DFT results

[PET-MAD-S 1.6 (machine-learned potential)] tetragonal CuPd3Pt2(110) surface (P4/mmm, #123), 7.8 Å slab: surface formation energy = 1.9 J m-2
[r2SCAN+U] orthorhombic perovskite F3NaNi(100) surface, terminated by 2 F over Na: surface formation energy = 0.8 J m-2